Simulation summary

Q: What does r2SCAN meta-GGA give for Rb4Al2O5 (space group P21/c)?
A: The magnetic moment is 0.00 μB per formula unit.

Q: What does r2SCAN meta-GGA give for MgAlBO4 (space group Pnma)?
A: The magnetic moment per formula unit is 0.00 μB.

Q: What does DFT (PBE) give for La2ScMg (space group Fm-3m)?
A: The magnetic moment is 0.00 μB per formula unit.

Q: What does DFT (PBEsol) give for Ba2CuWO6 (space group I4/mmm) (remark: other calculations of this phase find no net moment)?
A: The net moment is 0.86 μB per formula unit.

Q: What does r2SCAN meta-GGA give for WIr4Bi (space group I4/mmm)?
A: The net magnetic moment is 0.00 μB per formula unit.

Q: What does r2SCAN meta-GGA give for TiCuAl2 (space group P4/mmm)?
A: The total magnetic moment per formula unit is 0.00 μB.

Task: estimate the r²SCAN+rVV10 result for Tl2MnSnCl6 (space group R-3) (remark: not the ground state).
Answer: net magnetic moment 5.0 μB per formula unit

Q: What does r2SCAN meta-GGA give for InOs2O6 (space group P42/mnm)?
A: The magnetic moment is 0.00 μB per formula unit.

Q: What does r²SCANh give for La10Mg5Ga2Ge3O29 (space group P1)?
A: The magnetic moment is 0.00 μB/formula unit.

Task: estimate the r²SCAN+rVV10 result for ScTaC2 (space group R-3m).
Answer: net magnetic moment per formula unit 0.00 μB

Task: estimate the r2SCAN meta-GGA result for LaCo3O6 (space group C2/m).
Answer: total magnetic moment 0.00 μB per formula unit

Task: estimate the r²SCAN+rVV10 result for WZn3As4 (space group P3m1).
Answer: total magnetic moment per formula unit 0.00 μB

Task: estimate the DFT (PBEsol) result for NaFeSe2 (space group C2221).
Answer: net magnetic moment 0.00 μB/formula unit

Task: estimate the HSE06 hybrid DFT result for Li2MgO2 (space group P42/nmc).
Answer: magnetic moment per formula unit 0.00 μB

Q: What does r2SCAN meta-GGA give for Sc2Pd5Ge3 (space group Cmc21)?
A: The net moment is 0.00 μB/formula unit.

Task: estimate the r2SCAN meta-GGA result for MnRhPtAl (space group F-43m) (remark: another spin order may be lower).
Answer: total spin moment per formula unit 4.95 μB

Q: What does HSE06 hybrid DFT give for CaAl2P2 (space group P63/mmc)?
A: The total magnetic moment is 0.00 μB/formula unit.

Task: estimate the r2SCAN meta-GGA result for Zr6CO2 (space group P-31m).
Answer: magnetic moment 0.00 μB/formula unit

Q: What does HSE06 hybrid DFT give for Nd3NS3 (space group Pnma) (remark: 4f moments left out)?
A: The magnetic moment is 0.00 μB/formula unit.

Task: estimate the r2SCAN meta-GGA result for TiCoAl (space group P-62m).
Answer: magnetic moment per formula unit 0.21 μB

Task: estimate the r2SCAN meta-GGA result for Na5EuNbP4 (space group Cc).
Answer: total magnetic moment per formula unit 7.00 μB

Q: What does r²SCAN+rVV10 give for CsSc3S5 (space group P21/m)?
A: The magnetic moment is 0.00 μB per formula unit.

Q: What does mBEEF give for V4FeTe4 (space group I4/m) (remark: another spin order may be lower)?
A: The total magnetic moment per formula unit is 1.98 μB.

Task: estimate the r2SCAN meta-GGA result for Th4Fe3H22 (space group P-43m).
Answer: magnetic moment 0.00 μB per formula unit